Computed values

Q: What does BEEF-vdW give for tetragonal Ni1 Ta7 (space group I4/mmm)?
A: The unit cell volume (16 atoms) is 279.6 Å³.

Q: What does revPBE+D3(BJ) give for MgZnTe2 (space group P-4m2)?
A: The unit cell volume is 120.0 Å³ and the number of formula units Z is 1.

Q: What does DFT-PBE give for BeAu4S6 (space group R-3m)?
A: The unit cell volume (hexagonal axes, Z = 3) is 775.8 Å³.

Q: What does DFT-r2SCAN give for tetragonal As4 Be1 Cd1 Ge2 (space group I-4)?
A: The unit cell volume is 358.9 Å³, the number of formula units Z is 2 and the volume per atom is 22.43 Å³.

Task: estimate the r²SCAN+rVV10 result for Tl7Sm6InSe14 (space group R-3).
Answer: unit cell volume (hexagonal axes) 2467 Å³ and number of atoms in the cell 84

Task: estimate the r²SCAN+rVV10 result for orthorhombic F1 Ni1 Se5 Si2 (space group Cmmm).
Answer: unit-cell volume 878.8 Å³ and number of atoms in the cell 36

Q: What does MACE-MPA-0+D3(BJ) (machine-learned potential) give for RuNiSi2 (space group P21)?
A: The unit cell volume is 94.11 Å³, the number of atoms in the cell is 8 and the volume per atom is 11.76 Å³.

Q: What does MACE-MPA-0 (machine-learned potential) give for monoclinic Mg2 S1 Se2 Te3 Zn4 (space group Pm)?
A: The cell volume is 327.6 Å³, the number of formula units Z is 1 and the volume per atom is 27.30 Å³.